At the r2SCAN + SOC level, hole carriers in C54 Al2Ru (remark: The undoped crystal's own electrons and holes change the coefficient by 10 μV/K or more up to 10¹⁸ per cm³ at 300 K, up to 10¹⁹ at 600 K and up to 10¹⁹ at 900 K, and the second set's often at heavier doping and lower temperature too. Those values hang on the gap, and on giving electrons and holes the same relaxation time. HSE06 gives these bands a gap of 0.58 eV) shows a highest power factor over relaxation time (300 K) of 2.4 ×10¹⁰ W/(m K² s), a highest power factor over relaxation time (600 K) of 6.1 ×10¹⁰ W/(m K² s) and a highest power factor over relaxation time (900 K) of 13 ×10¹⁰ W/(m K² s).
According to r2SCAN + SOC, hole carriers in aragonite-type barium carbonate has a highest power factor over relaxation time (300 K) of 14 ×10¹⁰ W/(m K² s), a highest power factor over relaxation time (600 K) of 21 ×10¹⁰ W/(m K² s) and a highest power factor over relaxation time (900 K) of 22 ×10¹⁰ W/(m K² s).
At the r2SCAN + SOC level, hole carriers in lutetium tungsten oxide Lu6WO12 (space group R-3) (remark: The holes are so heavy that they may hop rather than move in bands, which the calculation assumes) shows a highest power factor over relaxation time (300 K) of 12 ×10¹⁰ W/(m K² s), a highest power factor over relaxation time (600 K) of 13 ×10¹⁰ W/(m K² s) and a highest power factor over relaxation time (900 K) of 12 ×10¹⁰ W/(m K² s).
At the r2SCAN + SOC level, holes in CdGaSbS (space group R3m) (remark: The undoped crystal's own electrons and holes change the coefficient by 10 μV/K or more up to 10¹⁸ per cm³ at 600 K and up to 10¹⁹ at 900 K, and the second set's often at heavier doping and lower temperature too. Those values hang on the gap, and on giving electrons and holes the same relaxation time. r2SCAN usually makes a gap too narrow. HSE06 gives these bands a gap of 0.68 eV) shows a highest power factor over relaxation time (300 K) of 3.2 ×10¹⁰ W/(m K² s), a highest power factor over relaxation time (600 K) of 10 ×10¹⁰ W/(m K² s) and a highest power factor over relaxation time (900 K) of 21 ×10¹⁰ W/(m K² s).
According to r2SCAN + SOC, hole carriers in cotunnite-type thorium disulphide has a highest power factor over relaxation time (300 K) of 13 ×10¹⁰ W/(m K² s), a highest power factor over relaxation time (600 K) of 36 ×10¹⁰ W/(m K² s) and a highest power factor over relaxation time (900 K) of 58 ×10¹⁰ W/(m K² s).
At the r2SCAN + SOC level, electrons in Bi2MgF12 (space group P-1) shows a highest power factor over relaxation time (300 K) of 3.8 ×10¹⁰ W/(m K² s), a highest power factor over relaxation time (600 K) of 9.9 ×10¹⁰ W/(m K² s) and a highest power factor over relaxation time (900 K) of 15 ×10¹⁰ W/(m K² s).
At the r2SCAN + SOC level, electron carriers in lithium praseodymium antimonide Li3PrSb2 (space group P-3m1) (remark: The undoped crystal's own electrons and holes change the coefficient by 10 μV/K or more up to 10²⁰ per cm³ at 300 K, up to 10²⁰ at 600 K and up to 10²⁰ at 900 K, and the second set's often at heavier doping and lower temperature too. Those values hang on the overlap, and on giving electrons and holes the same relaxation time. r2SCAN can close a real gap. In the DFT code and without spin-orbit coupling, HSE06 gives these bands a gap of 0.07 eV) shows a highest power factor over relaxation time (with a coefficient of at least 100 microvolt per K, 600 K) of 24 ×10¹⁰ W/(m K² s).
At the r2SCAN + SOC level, electron carriers in GaGeAsS (space group P3m1) (remark: The undoped crystal's own electrons and holes change the coefficient by 10 μV/K or more up to 10¹⁸ per cm³ at 900 K, and the second set's often at heavier doping and lower temperature too. Those values hang on the gap, and on giving electrons and holes the same relaxation time. r2SCAN usually makes a gap too narrow. HSE06 gives these bands a gap of 1.50 eV) shows a highest power factor over relaxation time (300 K) of 23 ×10¹⁰ W/(m K² s), a highest power factor over relaxation time (600 K) of 64 ×10¹⁰ W/(m K² s) and a highest power factor over relaxation time (900 K) of 100 ×10¹⁰ W/(m K² s).
At the r2SCAN + SOC level, electron carriers in copper vanadium selenide (Cu3VSe4) (space group P-43m) (remark: The undoped crystal's own electrons and holes change the coefficient by 10 μV/K or more up to 10¹⁹ per cm³ at 900 K, and the second set's often at heavier doping and lower temperature too. Those values, of which some even have their sign reversed, hang on the gap, and on giving electrons and holes the same relaxation time. r2SCAN usually makes a gap too narrow. HSE06 gives these bands a gap of 1.69 eV) shows a highest power factor over relaxation time (300 K) of 15 ×10¹⁰ W/(m K² s), a highest power factor over relaxation time (600 K) of 28 ×10¹⁰ W/(m K² s) and a highest power factor over relaxation time (900 K) of 34 ×10¹⁰ W/(m K² s).
At the HSE06 + SOC level, electron carriers in SnCd2SiAs4 (space group I-4) shows a highest power factor over relaxation time (with a coefficient of at least 100 microvolt per K, 900 K) of 4.9 ×10¹⁰ W/(m K² s).
According to r2SCAN + SOC, hole carriers in mercury cadmium telluride Hg2CdTe3 (space group Cc) (remark: The undoped crystal's own electrons and holes change the coefficient by 10 μV/K or more up to 10¹⁹ per cm³ at 300 K, up to 10¹⁹ at 600 K and up to 10²⁰ at 900 K, and the second set's often at heavier doping and lower temperature too. Those values, of which some even have their sign reversed, hang on the gap, and on giving electrons and holes the same relaxation time. r2SCAN can close a real gap. HSE06 gives these bands a gap of 0.18 eV) has a highest power factor over relaxation time (300 K) of 4.2 ×10¹⁰ W/(m K² s), a highest power factor over relaxation time (600 K) of 13 ×10¹⁰ W/(m K² s) and a highest power factor over relaxation time (900 K) of 25 ×10¹⁰ W/(m K² s).
At the HSE06 + SOC level, electrons in Ag2W2O7 (space group P-1) shows a highest power factor over relaxation time (300 K) of 17 ×10¹⁰ W/(m K² s), a highest power factor over relaxation time (600 K) of 32 ×10¹⁰ W/(m K² s) and a highest power factor over relaxation time (900 K) of 39 ×10¹⁰ W/(m K² s).
According to HSE06 + SOC, electrons in HfGeO4 (space group I41/a) has a highest power factor over relaxation time (300 K) of 18 ×10¹⁰ W/(m K² s), a highest power factor over relaxation time (600 K) of 47 ×10¹⁰ W/(m K² s) and a highest power factor over relaxation time (900 K) of 68 ×10¹⁰ W/(m K² s).
At the HSE06 + SOC level, electron carriers in lithium bismuth oxide LiBiO2 (space group Ibam) shows a highest power factor over relaxation time (300 K) of 15 ×10¹⁰ W/(m K² s), a highest power factor over relaxation time (600 K) of 42 ×10¹⁰ W/(m K² s) and a highest power factor over relaxation time (900 K) of 68 ×10¹⁰ W/(m K² s).
At the r2SCAN + SOC level, hole carriers in CuPt-ordered GaInAs2 (space group R3m) (remark: The undoped crystal's own electrons and holes change the coefficient by 10 μV/K or more up to 10¹⁸ per cm³ at 300 K, up to 10¹⁹ at 600 K and up to 10¹⁹ at 900 K, and the second set's often at heavier doping and lower temperature too. Those values, of which some even have their sign reversed, hang on the gap, and on giving electrons and holes the same relaxation time. r2SCAN usually makes a gap too narrow. HSE06 gives these bands a gap of 0.38 eV) shows a highest power factor over relaxation time (with a coefficient of at least 100 microvolt per K, 300 K) of 5.3 ×10¹⁰ W/(m K² s) and a highest power factor over relaxation time (with a coefficient of at least 100 microvolt per K, 600 K) of 22 ×10¹⁰ W/(m K² s).
At the HSE06 + SOC level, hole carriers in wurtzstannite CZGeS shows a highest power factor over relaxation time (with a coefficient of at least 100 microvolt per K, 300 K) of 4.8 ×10¹⁰ W/(m K² s).